DFT results

Task: estimate the DFT-r2SCAN result for CoPd9Zn2 (P4/mmm).
Answer: formation energy per atom -0.21 eV atom⁻¹

Task: estimate the DFT-PBEsol result for Ti2CuAl3 (Pm) (remark: doubtful: it relaxed to a cell whose proportions differ from the given one's by over 8%; without LO-TO splitting).
Answer: ω_max(Γ) 374 1/cm